DFT results

At the r²SCAN level, BaSr2MnS4 (Cmcm) shows a magnetic transition temperature (MFA) of 176 K, a Curie–Weiss temperature of -197 K and a bandwidth of the spin-wave dispersion of 19 meV. At the r²SCAN level, Na3PdRh3S8 (R-3m) shows an energy above the convex hull of 11 meV/atom, an E_coh of 3.96 eV atom⁻¹ and a density of 4.35 g/cc. At the r²SCAN level, CaScAgSn (F-43m) shows a L* of 71, a CIELAB a* of 5, a color parameter b* of -3 and a chroma in the CIE L*a*b* colour space of 5. According to HSE, Li4BaAs2 (R-3m) has a calculated E_g (direct) of 1.81 eV. At the r2SCAN+rVV10 level, Ba2AlS4 (P-1) shows a bulk modulus divided by modulus of rigidity of 2.11, a longitudinal sound velocity of 4.24 km s⁻¹, a v_t of 2.28 km s⁻¹, an average sound speed v_avg of 2.55 km s⁻¹, a Debye temperature (Θ_D) of 253 K and a minimum lattice thermal conductivity of 0.54 W/(m·K). At the r²SCAN level, hcp elemental magnesium (P63/mmc) shows a L* of 97, a CIELAB a* of 0.00, a color parameter b* of 0.00 and a chroma in the CIE L*a*b* colour space of 0.00. According to r2SCAN with HSE06 band edges, interstitial O in In(SeO3)(OH) (P-1) (in the growth that favours it most) (remark: further charges may be stable) has a formation energy ΔE_f with the Fermi level at the center of the bandgap of 0.98 eV. At the RS-DDH level, O substituting for N (1-fold site) in LiN3 (R-3m) (1 in 24) (remark: doubtful: the cell's symmetry or starting geometry may have kept it from a lower structure) shows a calculated max. energy gap near E_F of 3.622 eV, a calculated HOMO-LUMO gap of 0.000 eV and a largest atomic spin magnetic moment of 0.370 Bohr magnetons. According to G0W0 from r2SCAN (with r2SCAN's spin-orbit coupling added), Li2W4O8I3Br7 (P-1) has a calculated direct QP gap (G₀W₀+SOC) of 1.47 eV and a calculated minimum direct gap minus fundamental gap from G0W0 with spin-orbit coupling of 0.00 eV. At the r²SCAN level, the Ca2LaCu(110) surface (P4mm) (film 7.6 angstroms in thickness) shows a surface energy of 0.62 J/m^2. According to r2SCAN + spin-orbit coupling, Mn6FeZnN2 (P4/mmm) has a N orbital moment for magnetization along the c axis of -0.003 Bohr magnetons and a m_L(N) with spins along the a direction of 0.000 Bohr magnetons. At the HSE06 with spin-orbit coupling where it matters, averaged at 300 K, over all directions level, AgGaSi3H2Br2Cl (C2/m) shows an average effective mass of holes with the HSE06 hybrid functional of 0.56 m0. According to r2SCAN+rVV10, a neutral vacant lead site (Vac_Pb) in PbHgS2 (R-3m) has a total magnetic moment change ΔM upon vacancy formation of 0.00 Bohr magnetons. At the r²SCAN level, LaMgAg2 (Amm2) shows a L* of 81, a CIELAB a* of 1, a color parameter b* of 7 and a chroma in the CIE L*a*b* colour space of 7. According to r2SCAN+U+rVV10, CeAg2CuCl8 (P-1) has a minimum copper–chlorine bond distance d_min of 2.30 Å, a minimum silver–chlorine bond distance d_min of 2.60 Å and a minimum cerium–chlorine bond distance d_min of 2.60 Å. According to GGA-PBEsol, K2BaSnI6 (R3) has a wavenumber of the lowest-lying optical phonon at the Brillouin zone centre (negative if imaginary) of 25.49 1/cm, a one-third of the trace of the high-frequency dielectric tensor of 4.001 and a long-wavelength index of refraction (isotropic average) of 2.000.